Computed values

SrCu2Al (space group P6_3/mmc, No. 194) by r2SCAN => volume 21.1 Å³ per atom
GeCl2F2 (space group Fdd2) by rev-vdW-DF2 => volume 23.8 Å³ per atom
HgIn4Sb4S (space group R3m, No. 160) by SOGGA => volume 32.6 Å³ per atom
ZnPd2Ag (space group Fm-3m) by rSCAN => volume 15.1 Å³ per atom
Mg2BeCd2HgSe6 (space group Pm, No. 6) by r2SCAN => volume 25.9 Å³ per atom
LaAlSiO (space group P6_3mc, No. 186), under an applied pressure of 2.5 GPa by r2SCAN => volume 19.3 Å³ per atom
NaLi2BrI2 (space group I4/mmm, No. 139), under an applied pressure of 3 GPa by r2SCAN => volume 24.3 Å³ per atom
ordered NaBr0.5I0.5 (space group Imma, No. 74) by PBEsol+D3 => volume 28.5 Å³ per atom